Calculated properties

Cu3PtTi2 (Fddd, #70) by DFT (r2SCAN) => unit cell volume 660.0 Å³, number of atoms in the cell 48, volume per atom 13.75 Å³
AlPt2Ti2Sb (I-42d, #122) by DFT-LDA => volume of the unit cell 438.4 Å³, number of formula units Z 4, volume per atom 18.27 Å³
ZnAl3Au2 (Pn-3m, #224) by MACE-MPA-0 (machine-learned potential) => volume of the conventional unit cell 224.5 Å³, number of atoms in the cell 12
TiNbHfN3 (P312, #149) by PET-OMat-S (machine-learned potential) => unit cell volume 134.2 Å³, number of formula units Z 2, volume per atom 11.18 Å³
Bi3Ta4SbO16 (P2/c) by DFT (r2SCAN) => cell volume 663.8 Å³, number of atoms in the cell 48
RuCaSi2 (P4/mmm, #123) by DFT (r2SCAN) => volume of the unit cell (Z = 1) 65.00 Å³
Ca2AsCl (P3m1, #156) by PET-OMat-S (machine-learned potential) => volume of the unit cell (Z = 1) 121.9 Å³
Al4YCd (Immm, #71) by DFT (PBEsol) => unit cell volume 233.3 Å³, number of formula units Z 2